First-principles data

C3 Nb3 Ta1 (Cmcm, No. 63) by PBEsol+DMFT → electronic heat capacity coefficient 7.903 mJ/(mol K²)
Mn4 P2 Sc1 (P4$_2$/mnm, No. 136) by PBEsol+DMFT → electronic heat capacity coefficient 21.140 mJ/(mol K²)
Au2 Sc1 Y1 (Amm2, No. 38) by DFT (r2SCAN) → energy above the ground-state hull 27 meV per atom, cohesive energy per atom 4.63 eV atom⁻¹, DOS at E$_F$ 0.79 per eV per atom, γ$_{bare}$ 7.48 mJ/(mol K²), mass per unit volume 9.99 g/cm3, DFT+SOC formation energy -0.926 eV atom⁻¹
Ti2Ir2Cu2GaAl (P-4m2) by DFT (r2SCAN) → energy above the ground-state hull 47 meV per atom, cohesive energy per atom 5.37 eV atom⁻¹, DOS at E$_F$ 0.82 per eV per atom, γ$_{bare}$ 15.52 mJ/(mol K²), mass per unit volume 10.49 g/cm3, DFT+SOC formation energy -0.635 eV atom⁻¹
Co1 Rh1 Si2 Sr2 (P$\bar{4}$m2, No. 115) by PBEsol+DMFT → electronic heat capacity coefficient 7.482 mJ/(mol K²)
Au2 In1 La1 Sn1 (P4/nmm, No. 129) by DFT (r2SCAN) → energy above the ground-state hull 0.0 meV per atom, cohesive energy per atom 4.00 eV atom⁻¹, DOS at E$_F$ 0.36 per eV per atom, γ$_{bare}$ 4.20 mJ/(mol K²), mass per unit volume 10.54 g/cm3, DFT+SOC formation energy -0.731 eV atom⁻¹
Ta5FeRu6 (Immm) by DFT (r2SCAN) → energy above the ground-state hull 37 meV per atom, cohesive energy per atom 7.21 eV atom⁻¹, DOS at E$_F$ 0.44 per eV per atom, γ$_{bare}$ 12.6 mJ/(mol K²), mass per unit volume 14.11 g/cm3, DFT+SOC formation energy -0.362 eV atom⁻¹
Co1 Ta1 Zr1 (Fmmm, No. 69) by PBEsol+DMFT → electronic heat capacity coefficient 7.671 mJ/(mol K²)
Nb1 Ni1 Ta1 (Fmmm, No. 69) by DFT (r2SCAN) → energy above the ground-state hull 0.0 meV per atom, cohesive energy per atom 6.56 eV atom⁻¹, DOS at E$_F$ 1.03 per eV per atom, γ$_{bare}$ 7.26 mJ/(mol K²), mass per unit volume 11.86 g/cm3, DFT+SOC formation energy -0.215 eV atom⁻¹
Ni2 Pd1 (P$\bar{3}$m1, No. 164), under biaxial strain of +1.5% in the (0001) plane by PBEsol+DMFT → electronic heat capacity coefficient 83.10 mJ/(mol K²)
BaSrMg (Pnma) by DFT (r2SCAN) → energy above the ground-state hull 33 meV per atom, DOS at E$_F$ 0.85 per eV per atom, γ$_{bare}$ 6.00 mJ/(mol K²), mass per unit volume 2.95 g/cm3
Bi1 C1 Sc3 (Pm$\bar{3}$m, No. 221) by r²SCAN, harmonic → ratio of upper to lower edge energy of the lowest-energy phonon gap with the r2SCAN meta-GGA (taken as 1 if gapless) 1.42, zero-point energy (r2SCAN) 42.3 meV per atom, vibrational contribution to the entropy at 298 K using the r²SCAN functional 146.0 J/(mol K)